Task: estimate the r²SCAN result for trigonal C2K2Ni (space group No. 164).
Answer: net moment 0.00 μB/formula unit

Task: estimate the r²SCAN result for trigonal Ba4Cr5O14Sr (space group No. 164).
Answer: net moment 0.00 μB/formula unit

Task: estimate the r²SCAN+rVV10 result for cubic Br3CaCs.
Answer: net moment 0.00 μB/formula unit

Q: What does r²SCAN give for KYbO2 (space group I-42d)?
A: The net moment is 1.0 μB/formula unit.

Q: What does r²SCAN give for monoclinic AlRbS3 (space group No. 9)?
A: The net moment is 0.00 μB/formula unit.

Q: What does r²SCAN give for NiO2 (space group Pnma)?
A: The net moment is 0.00 μB/formula unit.

Q: What does HLE17 give for NdSH (space group P4/nmm) (remark: another spin order may be lower)?
A: The net moment is 3.10 μB/formula unit.

Q: What does r²SCAN give for rhombohedral Mn4PSi3 (space group No. 146)?
A: The net moment is 7.16 μB/formula unit.

Task: estimate the r²SCAN result for orthorhombic CoLi2Se2 (space group No. 72).
Answer: net moment 0.00 μB/formula unit

Q: What does r²SCAN give for rhombohedral As3Sn4 (space group No. 166)?
A: The net moment is 0.00 μB/formula unit.

Q: What does r²SCAN give for monoclinic Ag2F7Ni2 (space group No. 12) (remark: another spin order may be lower)?
A: The net moment is 2.05 μB/formula unit.

Task: estimate the HSEsol result for triclinic GeIn32S31Sn8 (space group No. 1).
Answer: net moment 0.00 μB/formula unit

Q: What does r²SCAN give for tetragonal Be3MgTe8Zn4 (space group No. 81)?
A: The net moment is 0.00 μB/formula unit.

Task: estimate the PBE result for tetragonal BiTiZr (space group No. 139).
Answer: net moment 0.00 μB/formula unit

Q: What does r²SCAN+rVV10 give for rhombohedral STi (space group No. 160) (remark: the magnetic order is undecided)?
A: The net moment is 0.00 μB/formula unit.

Task: estimate the N12-SX result for trigonal Re3Se4Te2 (space group No. 164) (remark: another spin order may be lower).
Answer: net moment 2.99 μB/formula unit

Q: What does PBE give for orthorhombic BNb2SiTa (space group No. 63)?
A: The net moment is 0.00 μB/formula unit.

Task: estimate the PBEsol result for rhombohedral BiFe2LaO6 (space group No. 146) (remark: other calculations of this phase find no net moment).
Answer: net moment 6.0 μB/formula unit

Task: estimate the HSE03 result for trigonal Nb2NiO9Sr3 (space group No. 164) (remark: other calculations of this phase find no net moment).
Answer: net moment 2.00 μB/formula unit

Task: estimate the PBE result for hexagonal BiGe4Rh6 (space group No. 187).
Answer: net moment 0.00 μB/formula unit

Q: What does r²SCAN give for GaAl2As3 (space group Cc)?
A: The net moment is 0.00 μB/formula unit.

Q: What does r²SCAN+U give for hexagonal Br6MnRe (space group No. 189)?
A: The net moment is 0.00 μB/formula unit.

Q: What does r²SCAN give for rhombohedral B2Pd7Sr3 (space group No. 166)?
A: The net moment is 0.00 μB/formula unit.

Q: What does r²SCAN give for rhombohedral Ba4O3 (space group No. 166)?
A: The net moment is 0.00 μB/formula unit.